First-principles data

cubic CoSe₂ was studied in r²SCAN, where its vibrational entropy S_vib at T = 50 K equals 5.7 J/(mol K), its vibrational entropy S_vib at T = 100 K equals 26.4 J/(mol K), its vibrational entropy S_vib at T = 200 K equals 65.4 J/(mol K), its vibrational entropy S_vib at T = 298 K equals 92.4 J/(mol K), its vibrational entropy S_vib at T = 600 K equals 143.1 J/(mol K) and its vibrational entropy S_vib at T = 1000 K equals 180.9 J/(mol K). Experiment gives CoSe2 (Pa-3) a standard entropy of 97.2 J/(mol K) (298 K, slightly extrapolated from data up to 282 K, read from graph).
Ba2HoTaO6 (I4/m) was studied in r²SCAN, where its vibrational entropy S_vib at T = 50 K equals 27 J/(mol K), its vibrational entropy S_vib at T = 100 K equals 87 J/(mol K), its vibrational entropy S_vib at T = 200 K equals 191 J/(mol K), its vibrational entropy S_vib at T = 298 K equals 268 J/(mol K), its vibrational entropy S_vib at T = 600 K equals 425 J/(mol K) and its vibrational entropy S_vib at T = 1000 K equals 548 J/(mol K).
Within r²SCAN, hexagonal Li₃P (P6₃/mmc, hexagonal) is found to have a vibrational entropy S_vib at T = 50 K of 2.8 J/(mol K), a vibrational entropy S_vib at T = 100 K of 15.6 J/(mol K), a vibrational entropy S_vib at T = 200 K of 50.0 J/(mol K), a vibrational entropy S_vib at T = 298 K of 80.4 J/(mol K), a vibrational entropy S_vib at T = 600 K of 142.8 J/(mol K) and a vibrational entropy S_vib at T = 1000 K of 192.4 J/(mol K).
rhombohedral CdHPO₃ (R3̄, rhombohedral) was studied in r²SCAN, where its vibrational entropy S_vib at T = 50 K equals 10.8 J/(mol K), its vibrational entropy S_vib at T = 100 K equals 34.2 J/(mol K), its vibrational entropy S_vib at T = 200 K equals 76.8 J/(mol K), its vibrational entropy S_vib at T = 298 K equals 110.4 J/(mol K), its vibrational entropy S_vib at T = 600 K equals 186.0 J/(mol K) and its vibrational entropy S_vib at T = 1000 K equals 252.0 J/(mol K).
Within r²SCAN, columbite-type V₂ZnO₆ is found to have a vibrational entropy S_vib at T = 50 K of 6.3 J/(mol K), a vibrational entropy S_vib at T = 100 K of 30.6 J/(mol K), a vibrational entropy S_vib at T = 200 K of 94.5 J/(mol K), a vibrational entropy S_vib at T = 298 K of 152.1 J/(mol K), a vibrational entropy S_vib at T = 600 K of 282.6 J/(mol K) and a vibrational entropy S_vib at T = 1000 K of 390.6 J/(mol K).
tetragonal PdCs₂Cl₄ (P4/mmm, tetragonal) was studied in r2SCAN+rVV10, where its vibrational entropy S_vib at T = 50 K equals 63.0 J/(mol K), its vibrational entropy S_vib at T = 100 K equals 135.8 J/(mol K), its vibrational entropy S_vib at T = 200 K equals 235.2 J/(mol K), its vibrational entropy S_vib at T = 298 K equals 299.6 J/(mol K), its vibrational entropy S_vib at T = 600 K equals 418.6 J/(mol K) and its vibrational entropy S_vib at T = 1000 K equals 507.5 J/(mol K).
rhombohedral Sr₃NaSbO₆ (R3̄c, rhombohedral) was studied in r²SCAN, where its vibrational entropy S_vib at T = 50 K equals 15 J/(mol K), its vibrational entropy S_vib at T = 100 K equals 65 J/(mol K), its vibrational entropy S_vib at T = 200 K equals 168 J/(mol K), its vibrational entropy S_vib at T = 298 K equals 252 J/(mol K), its vibrational entropy S_vib at T = 600 K equals 425 J/(mol K) and its vibrational entropy S_vib at T = 1000 K equals 560 J/(mol K).
monoclinic NiY₂B₄O₁₀ (P2₁/c, monoclinic) was studied in r2SCAN+U, where its vibrational entropy S_vib at T = 50 K equals 5 J/(mol K), its vibrational entropy S_vib at T = 100 K equals 32 J/(mol K), its vibrational entropy S_vib at T = 200 K equals 112 J/(mol K), its vibrational entropy S_vib at T = 298 K equals 196 J/(mol K), its vibrational entropy S_vib at T = 600 K equals 410 J/(mol K) and its vibrational entropy S_vib at T = 1000 K equals 604 J/(mol K).
orthorhombic Al₂CuIr (Cmme, orthorhombic) was studied in r²SCAN, where its vibrational entropy S_vib at T = 50 K equals 7.2 J/(mol K), its vibrational entropy S_vib at T = 100 K equals 29.6 J/(mol K), its vibrational entropy S_vib at T = 200 K equals 74.0 J/(mol K), its vibrational entropy S_vib at T = 298 K equals 107.6 J/(mol K), its vibrational entropy S_vib at T = 600 K equals 173.2 J/(mol K) and its vibrational entropy S_vib at T = 1000 K equals 223.2 J/(mol K).
Ag(AsF6)2 (P-1) was studied in r2SCAN+rVV10, where its vibrational entropy S_vib at T = 50 K equals 46 J/(mol K), its vibrational entropy S_vib at T = 100 K equals 117 J/(mol K), its vibrational entropy S_vib at T = 200 K equals 246 J/(mol K), its vibrational entropy S_vib at T = 298 K equals 351 J/(mol K), its vibrational entropy S_vib at T = 600 K equals 578 J/(mol K) and its vibrational entropy S_vib at T = 1000 K equals 760 J/(mol K).
Within r²SCAN, monoclinic AuBi₂GdO₆ (P2/m, monoclinic) is found to have a vibrational entropy S_vib at T = 50 K of 30 J/(mol K), a vibrational entropy S_vib at T = 100 K of 85 J/(mol K), a vibrational entropy S_vib at T = 200 K of 182 J/(mol K), a vibrational entropy S_vib at T = 298 K of 259 J/(mol K), a vibrational entropy S_vib at T = 600 K of 416 J/(mol K) and a vibrational entropy S_vib at T = 1000 K of 539 J/(mol K).
Within r²SCAN, orthorhombic SnCrCuS₄ (Imma, orthorhombic) is found to have a vibrational entropy S_vib at T = 50 K of 14.7 J/(mol K), a vibrational entropy S_vib at T = 100 K of 53.2 J/(mol K), a vibrational entropy S_vib at T = 200 K of 131.6 J/(mol K), a vibrational entropy S_vib at T = 298 K of 190.4 J/(mol K), a vibrational entropy S_vib at T = 600 K of 305.2 J/(mol K) and a vibrational entropy S_vib at T = 1000 K of 393.4 J/(mol K).
Within r²SCAN, orthorhombic AgMgCa (Pnma, orthorhombic) is found to have a vibrational entropy S_vib at T = 50 K of 15.0 J/(mol K), a vibrational entropy S_vib at T = 100 K of 44.1 J/(mol K), a vibrational entropy S_vib at T = 200 K of 87.3 J/(mol K), a vibrational entropy S_vib at T = 298 K of 115.2 J/(mol K), a vibrational entropy S_vib at T = 600 K of 166.5 J/(mol K) and a vibrational entropy S_vib at T = 1000 K of 204.6 J/(mol K).
monoclinic ZnSr₂PN (P2₁/m, monoclinic) was studied in r²SCAN, where its vibrational entropy S_vib at T = 50 K equals 14.5 J/(mol K), its vibrational entropy S_vib at T = 100 K equals 50.0 J/(mol K), its vibrational entropy S_vib at T = 200 K equals 111.0 J/(mol K), its vibrational entropy S_vib at T = 298 K equals 154.0 J/(mol K), its vibrational entropy S_vib at T = 600 K equals 236.0 J/(mol K) and its vibrational entropy S_vib at T = 1000 K equals 299.0 J/(mol K).
orthorhombic Hg₄SeS₃ (Pmn2₁, orthorhombic) was studied in r2SCAN+rVV10, where its vibrational entropy S_vib at T = 50 K equals 112.8 J/(mol K), its vibrational entropy S_vib at T = 100 K equals 192.8 J/(mol K), its vibrational entropy S_vib at T = 200 K equals 304.8 J/(mol K), its vibrational entropy S_vib at T = 298 K equals 378.4 J/(mol K), its vibrational entropy S_vib at T = 600 K equals 514.4 J/(mol K) and its vibrational entropy S_vib at T = 1000 K equals 615.2 J/(mol K).
Within r²SCAN, trigonal Cu₃PO₄ (P3̄m1, trigonal) is found to have a vibrational entropy S_vib at T = 50 K of 33.6 J/(mol K), a vibrational entropy S_vib at T = 100 K of 81.6 J/(mol K), a vibrational entropy S_vib at T = 200 K of 156.0 J/(mol K), a vibrational entropy S_vib at T = 298 K of 211.2 J/(mol K), a vibrational entropy S_vib at T = 600 K of 328.0 J/(mol K) and a vibrational entropy S_vib at T = 1000 K of 424.0 J/(mol K).